Computed values

Crystal  Space group  Functional  avg. NN distance at the Ga site (4 neighbors) [angstrom]
K2InGaSb2  Cm  DFT-HSE06  2.788